When non-crystalline Zn₀.₆₅Ga₀.₂₃Al₀.₁₂O₁.₁₈ is calculated with r2SCAN with HSE06's shift (remark: a learned potential made the glass), the n (λ = 633 nm) is 1.921.
We ran r2SCAN with HSE06's shift on non-crystalline In₀.₃₉Ga₀.₃₂Sn₀.₂₉Ox (remark: a learned potential made the glass) and found that its n (λ = 633 nm) is 2.057.
When amorphous Zn48In35Ga17 oxide is calculated with r2SCAN with HSE06's shift (remark: a learned potential made the glass), the n (λ = 633 nm) is 2.083.
We ran r2SCAN with HSE06's shift on non-crystalline Ga₀.₇₈Si₀.₂₂O₁.₆₁ (remark: a learned potential made the glass) and found that its n (λ = 633 nm) is 1.764.
When non-crystalline In₀.₆₄Sn₀.₃₁Zn₀.₀₅Ox is calculated with r2SCAN with HSE06's shift (remark: a learned potential made the glass), the n (λ = 633 nm) is 2.122.
When non-crystalline InSnOx (In:Sn = 88:12) is calculated with r2SCAN with HSE06's shift (remark: a learned potential made the glass), the n (λ = 633 nm) is 2.153.
We ran r2SCAN with HSE06's shift on non-crystalline Sn₀.₄₆Hf₀.₃Zn₀.₁₄In₀.₁O₁.₈₁ (remark: a learned potential made the glass) and found that its n (λ = 633 nm) is 2.055.
When non-crystalline silicon-hydrogen (51 at.% Si and 49 at.% H, ρ = 1.760 g/cm³) is calculated with r2SCAN with HSE06's shift (remark: a learned potential made the glass; this method failed a lab check: refractive index), the n (λ = 633 nm) is 2.862.
We ran r2SCAN with HSE06's shift on amorphous Sn58Al21In21 oxide (remark: a learned potential made the glass) and found that its n (λ = 633 nm) is 2.006.
When non-crystalline Sn₀.₅₄Zn₀.₃₁Zr₀.₀₈In₀.₀₇O₁.₆₆ is calculated with r2SCAN with HSE06's shift (remark: a learned potential made the glass), the n (λ = 633 nm) is 2.066.
When non-crystalline silicon-boron-nitrogen-hydrogen (10 at.% Si, 52 at.% B, 15 at.% N and 23 at.% H, ρ = 2.345 g/cm³) is calculated with r2SCAN with HSE06's shift (remark: a learned potential made the glass; this method failed a lab check: refractive index), the n (λ = 633 nm) is 2.759.
We ran r2SCAN with HSE06's shift on non-crystalline silicon-hydrogen (74 at.% Si and 26 at.% H, ρ = 1.986 g/cm³) (remark: a learned potential made the glass; this method failed a lab check: refractive index) and found that its n (λ = 633 nm) is 3.625.
We ran r2SCAN with HSE06's shift on non-crystalline silicon-nitrogen-hydrogen (50 at.% Si, 35 at.% N and 15 at.% H, ρ = 2.273 g/cm³) (remark: a learned potential made the glass; this method failed a lab check: refractive index) and found that its n (λ = 633 nm) is 2.583.
We ran r2SCAN with HSE06's shift on non-crystalline In₀.₅₂Sn₀.₃₄Al₀.₁₄O₁.₆₇ (remark: a learned potential made the glass) and found that its n (λ = 633 nm) is 2.040.
When non-crystalline boron-nitrogen-hydrogen (67 at.% B, 9 at.% N and 24 at.% H, ρ = 1.426 g/cm³) is calculated with r2SCAN with HSE06's shift (remark: a learned potential made the glass; this method failed a lab check: refractive index), the n (λ = 633 nm) is 2.246.
We ran r2SCAN with HSE06's shift on non-crystalline Si-C (42 at.% C, balance Si, ρ = 2.380 g/cm³) (remark: a learned potential made the glass; this method failed a lab check: refractive index) and found that its n (λ = 633 nm) is 3.160.